| Crystal | Space group | Method | Result |
|---|---|---|---|
| BaSnS2 | P21/c | r2SCAN+rVV10 | cell volume V 460.8 Å³; number of atoms in the cell 16 |
| orthorhombic AuMo2Pt | Cmmm, orthorhombic | DFT (r2SCAN) | unit cell volume 125.2 Å³; number of formula units Z 2; volume per atom 15.65 Å³ |